Calculated properties

Calculations on CoNiAs (No. 216) with PET-OMat-S (machine-learned potential) yield a longitudinal speed of sound in a polycrystal of 5.406 km/s, a transverse speed of sound in a polycrystal of 2.599 km/s and an elastic Debye temperature of 367.7 K.
Calculations on BPN₃H₉ (No. 14) with r2SCAN+rVV10 yield an elastic constant (C11) of 20.8 GPa, an elastic constant (C12) of 2.4 GPa, an elastic constant (C13) of 6.2 GPa, an elastic constant (C22) of 30.2 GPa, an elastic constant (C23) of 3.7 GPa and an elastic constant (C33) of 28.7 GPa.
With r2SCAN+rVV10, we obtain for Rb₂SnCl₆ (No. 225) a field gradient Vzz (Rb) of 0.00 ×10²¹ V/m², a field gradient Vzz (Sn) of 0.00 ×10²¹ V/m², a field gradient Vzz (Cl) of 15.8 ×10²¹ V/m², a field gradient's asymmetry (Cl) of 0.00, a quadrupole coupling size (Cl) of 31.2 MHz and a highest NQR line (Cl) of 15.6 MHz.
With r²SCAN, we obtain for AgZn₆Ga₂ (No. 71) a bulk modulus of 75 GPa.